Computed values

When a carbon-on-arsenic substitution (C_{As}) in tetragonal Cd2GeSiAs4 in I-4 is calculated with r²SCAN+rVV10 with HSE06 band edges, the transition level ε(0/-1) measured from the VBM is 0.02 eV and the transition level ε(0/-1) measured down from the CBM is 0.99 eV. When ZnMnSnF6 in P-31c is calculated with r²SCAN+U, the electric field gradient (EFG) Vzz at zinc nuclei is 0.91 ×10²¹ V/m², the zinc electric field gradient (EFG) asymmetry parameter is 0.00, the Zn NQCC (absolute value) is 2.68 MHz, the highest pure quadrupole resonance frequency of zinc is 0.804 MHz, the electric field gradient (EFG) Vzz at manganese nuclei is 1.89 ×10²¹ V/m² and the manganese electric field gradient (EFG) asymmetry parameter is 0.00. When triclinic Ni9O10 in P-1 is calculated with r²SCAN+U and HSE06, the εs is 12. When rhombohedral Cr2VMoO6 in R3 (300 K) is calculated with r²SCAN+U, the median heat-carrier MFP is 65 nm, the median group speed of heat-conducting phonon modes is 3.9 km/s and the median lifetime of heat-carrying phonons is 14 ps. When cubic NiIn4 in Im-3m is calculated with DFT-r2SCAN, the ⟨V_Bader⟩(Ni) is 14.8 Å³ and the ⟨V_Bader⟩(In) is 24.8 Å³. We ran DFT-HSE06 on LaPtP in I41md and found that its density of electronic states g(E) within roughly 0.2 eV on either side of the Fermi level is 0.291 states/eV per atom. When Mg2ZnN2 in I4/mmm is calculated with DFT-r2SCAN, the bulk modulus K is 121 GPa. When La4ScMg in P4/mmm is calculated with DFT-r2SCAN, the La 5d orbital occupancy per atom is 2.5, the DOS-weighted average of E − EF over occupied La 5d states is -0.97 eV, the La 4f orbital occupancy per atom is 0.1, the DOS-weighted average of E − EF over occupied La 4f states is -0.62 eV, the Sc 3d orbital occupancy per atom is 1.6 and the DOS-weighted average of E − EF over occupied Sc 3d states is -0.73 eV. We ran DFT-r2SCAN on tetragonal In9Sn2Bi in P4/mmm and found that its bare plasma frequency ωpl is 7.98 eV, its rms Fermi velocity ⟨v_F²⟩^(1/2) is 11.7 ×10⁵ m/s, its resistivity–mean free path product (ρλ) is 9.69 ×10⁻¹⁶ Ω m², its lowest Drude plasma frequency is 7.78 eV, its highest plasma frequency ωp in any direction is 8.35 eV and its figure of merit ρλ along the optimal transport axis is 9.23 ×10⁻¹⁶ Ω m². When tetragonal Ru4IrGa5 in P4/mmm is calculated with DFT-r2SCAN, the wavelength of the reflectance dip is 620 nm and the R at the reflectance dip is 30 %. When rhombohedral Ho2Rh3Ge in R-3m is calculated with DFT-r2SCAN, the atomic volume is 17 Å³/atom. When tetragonal CoPdAs in P4/nmm is calculated with DFT-r2SCAN (remark: metallic, and in good metals electrons carry most of the heat), the Pugh's ratio B/G is 3.31, the longitudinal wave velocity is 5.03 km/s, the vt is 2.34 km/s, the mean sound velocity vm is 2.63 km/s, the ΘD is 327 K and the minimum lattice contribution to the thermal conductivity is 0.94 W/mK. We ran DFT-r2SCAN on a (1 0 0)-oriented orthorhombic SmIrSb surface in Pnma (Sm termination above Sb) and found that its shift of the outer Sm atoms toward the vacuum, relative to the slab midplane is -0.34 angstrom. We ran r²SCAN with HSE06 band edges on Cu vacancy in Na2CuH3 in Cmce (in equilibrium with the phases into which the crystal would decompose) (remark: further charges may be stable) and found that its formation energy in the -1 charge state with the Fermi level at the valence band maximum is 2.57 eV. When a gallium-on-germanium substitution (Ga_{Ge}) in monoclinic SrAl2GeO6 in C2/c (at the chemical potential limit most favorable to the defect) is calculated with r²SCAN with HSE06 band edges (remark: further charges may be stable), the defect formation energy with EF halfway between the VBM and CBM is 0.98 eV. When trigonal CdZn2Te3 in P3m1 (P = 1.5 GPa) is calculated with PBEsol+D3(BJ), the min. optical phonon freq. at Γ (imag. as negative) is 14.52 cm^-1.